Within PBE, α-quartz GeO2 [P3221] is found to have a unit cell volume (9 atoms) of 128.8 Å³.

the lead magnesium selenide PbMgSe2 [P4/mmm] was studied in MS-B86bl, where its unit cell volume equals 103.5 Å³, its number of atoms in the cell equals 4 and its volume per atom equals 25.86 Å³.

Within HSE06, the Ta-Au compound Ta3Au [Cmmm] is found to have a unit cell volume of 141.8 Å³ and a number of formula units Z of 2.

the cesium potassium cadmium phosphide CsKCd2P2 [P-3m1] was studied in r2SCAN, where its unit cell volume equals 181.5 Å³ and its number of formula units Z equals 1.